Ga$_6$Al$_5$InAs$_3$Sb$_9$ in Cm by PET-OMat-S (machine-learned potential) → unit cell volume (48 atoms) 1386 Å³, volume per atom 28.88 Å³
(N$_3$S$_4$)(NO$_3$) in P2$_1$/c by r2SCAN+rVV10 → unit cell volume (44 atoms) 684.2 Å³, volume per atom 15.55 Å³
LiSc$_2$Os in Fm$\bar{3}$m by r2SCAN+rVV10 → unit cell volume (16 atoms) 273.6 Å³
Tl2Se in P-3m1 by r2SCAN+rVV10 → unit cell volume 94.44 Å³, number of atoms in the cell 3
Ti2InC in P63/mmc by DFT-r2SCAN → unit cell volume 120.1 Å³, number of atoms in the cell 8
α-cristobalite silicon dioxide by SevenNet-0 (machine-learned potential) → unit cell volume (Z = 4) 184.3 Å³, volume per atom 15.36 Å³
B2 YAu by optB88-vdW → unit cell volume (Z = 1) 46.21 Å³
YCuSnS3 in Pnma by DFT-r2SCAN → unit cell volume 510.7 Å³, number of formula units Z 4